DFT results

crystal, space group, case, theory, lowest q = 0 optical phonon frequency ν_opt (minus sign if imaginary) [cm^-1]
tetragonal CdGa2Zr, P4/mmm, under 1.5 GPa, DFT-r2SCAN, 113.2